Computed values

r2SCAN + spin-orbit coupling predicts that BaCoO2Cl [Cmcm] has an orbital moments (spins along c, Co) of 0.093 μB and an orbital moments (spins along a, Co) of 0.090 μB.

r2SCAN+U gives a neutral O vacancy in pyroxmangite (MnSiO3) [P-1] (site 2i at 0.28 0.62 0.13, O-rich) a change of net moment of 0.0 μB.

GGA-PBEsol predicts that SrPdF5 [Immm] has a density of states within about 0.2 eV of the Fermi level of 0.092 states/eV per atom.

r2SCAN+U gives CsNiAcF6 [Imma] a sizes of spin moments (with spin-orbit coupling, Ni) of 1.74 μB.

r2SCAN+rVV10 shifted to the HSE06 gap gives Cs2HgBr4 [Pnma] an onset of direct absorption at 1 per μm of 3.55 eV, a calculated onset above band gap of 0.03 eV, an onset of direct absorption at 10 per μm of 3.93 eV, a direct absorption at 589 nm of 0.00 per μm and an efficiency of an ideal solar cell 0.5 μm thick by direct absorption of 1.1 %.

r2SCAN+U predicts that U(PO4)F [Pnma] has an energy above hull of 0.0 meV/atom and a density of 6.02 g/cm³.

r2SCAN + spin-orbit coupling gives holes in Au7P10I [P-31m] (remark: The undoped crystal's own electrons and holes change the coefficient by 10 μV/K or more up to 10¹⁸ per cm³ at 600 K and up to 10¹⁹ at 900 K, and the second set's often at heavier doping and lower temperature too. Those values, of which some even have their sign reversed, hang on the gap, and on giving electrons and holes the same relaxation time. r2SCAN usually makes a gap too narrow. HSE06 gives these bands a gap of 0.83 eV) a highest power factor over relaxation time (300 K) of 21 ×10¹⁰ W/(m K² s), a highest power factor over relaxation time (600 K) of 29 ×10¹⁰ W/(m K² s) and a highest power factor over relaxation time (900 K) of 32 ×10¹⁰ W/(m K² s).

r2SCAN meta-GGA gives Li2PdRhF8 [Cmmm] an electron effective mass of 1.80 m_e.

r2SCAN meta-GGA gives ordered Zr0.5Ti0.5Si2 [Amm2] a shear modulus of 107 GPa, a Young's modulus of 253 GPa, a Poisson ratio of 0.18, a density of 4.49 g/cm³, a hydrostatic bulk modulus of 130 GPa and a universal anisotropy index of 0.30.

r2SCAN meta-GGA predicts that the HfTi2Pt4Sb4(001) surface [I-42m] (terminated by half a plane of HfSb2 over 2 Pt) has a work function of 4.21 eV.

a learned potential, on a structure that the potential relaxed and DFT didn't predicts that FeBe3AlB [R3m] has a volume by a learned potential, on a structure that it relaxed and DFT didn't of 8.21 Å³ per atom, a formation energy by a learned potential, on a structure that it relaxed and DFT didn't of -0.230 eV per atom and an energy above rivals by a learned potential, on a structure that it relaxed and DFT didn't of -26 meV per atom.

r2SCAN meta-GGA predicts that ErNiGe2 [Cmcm] has a plasma frequency of 4.64 eV, a rms Fermi velocity of 6.02 ×10⁵ m/s, a resistivity times mean free path of 14.9 ×10⁻¹⁶ Ω m², a lowest plasma frequency of 3.59 eV, a highest plasma frequency of 5.16 eV and a resistivity times mean free path along best axis of 12.6 ×10⁻¹⁶ Ω m².